First-principles data

Q: What does HSE06+D3 give for HgCdTe2 (R3m)?
A: The volume of the unit cell (hexagonal axes) is 401.3 Å³ and the number of atoms in the cell is 12.

Q: What does optB88-vdW give for TaRh2 (Cmmm)?
A: The volume of the unit cell (Z = 4) is 182.8 Å³.

Task: estimate the r2SCAN result for BiLu2O4Zr (P4/mmm, #123).
Answer: volume of the unit cell 125.9 Å³ and number of formula units Z 1

Task: estimate the r2SCAN result for Cu6Ga6Pu (Immm, #71).
Answer: cell volume (Z = 2) 375.7 Å³

Task: estimate the LAK result for AsIn6N5 (P31m, #157).
Answer: conventional cell volume (Z = 1) 215.6 Å³

Task: estimate the PET-OMAD-S (machine-learned potential) result for HfN (P63mc).
Answer: volume of the unit cell (4 atoms) 57.39 Å³

Task: estimate the PBEsol result for CGaNbSc2 (P4/mmm, #123).
Answer: cell volume V 82.17 Å³ and number of atoms in the cell 5

Q: What does GFN1-xTB (tight binding) give for As3Ga2In2P (P3m1, #156)?
A: The unit cell volume is 198.3 Å³, the number of formula units Z is 1 and the volume per atom is 24.78 Å³.

Task: estimate the HSE06 result for AgAuZn2Zr2 (Amm2, #38).
Answer: cell volume (12 atoms) 214.1 Å³

Task: estimate the MACE-MPA-0 (machine-learned potential) result for AlCu2O4Sc (C2/m, #12).
Answer: cell volume 186.9 Å³ and number of formula units Z 2

Task: estimate the PBEsol+U result for CoCuS2 (P2_1/m, #11).
Answer: cell volume (Z = 2) 124.5 Å³ and volume per atom 15.56 Å³

Task: estimate the r2SCAN result for Ba2LaTaO6 (C2/m).
Answer: conventional cell volume (20 atoms) 323.8 Å³

Task: estimate the r2SCAN+rVV10 result for 1T-CCl2Sc2.
Answer: unit cell volume 90.15 Å³, number of formula units Z 1 and volume per atom 18.03 Å³

Q: What does HSE06 give for AuH2K (Immm, #71)?
A: The cell volume (Z = 4) is 308.8 Å³.

Task: estimate the r2SCAN result for BeCu5Ge2Hg2Te10 (C2, #5).
Answer: unit cell volume (Z = 4) 2209 Å³

Task: estimate the LDA result for Cd2STe (Cm, #8) (remark: doubtful: it relaxed to a cell whose proportions differ from the given one's by over 8%).
Answer: unit cell volume 183.8 Å³ and number of formula units Z 2

Q: What does PBEsol give for FePt3 (I4/mmm)?
A: The unit cell volume is 114.7 Å³, the number of atoms in the cell is 8 and the volume per atom is 14.34 Å³.

Task: estimate the r2SCAN+rVV10 result for Pb2In3PaSe6 (C2/m).
Answer: cell volume 708.0 Å³, number of formula units Z 2 and volume per atom 29.50 Å³

Task: estimate the PBEsol result for AgAs2Sc3Te2 (P-4m2, #115).
Answer: cell volume V 217.2 Å³, number of atoms in the cell 8 and volume per atom 27.15 Å³

Q: What does HSE06 give for Au4La3Y3Zn2 (I4/mmm, #139)?
A: The volume of the unit cell is 604.0 Å³, the number of formula units Z is 2 and the volume per atom is 25.17 Å³.

Task: estimate the PBEsol result for NbRb3SSeTe2 (Cm, #8).
Answer: unit cell volume (Z = 2) 607.2 Å³

Task: estimate the r2SCAN+U result for Ba2Cu2F12Rh (P-1, #2).
Answer: unit cell volume (Z = 1) 230.7 Å³

Q: What does PET-OMat-S (machine-learned potential) give for Co3Ti (P6_3/mmc, #194)?
A: The cell volume V (Z = 4) is 183.5 Å³.

Q: What does r2SCAN+rVV10 give for 6R-CaSi2 (R-3m)?
A: The volume of the conventional unit cell (hexagonal axes) is 390.2 Å³ and the number of atoms in the cell is 18.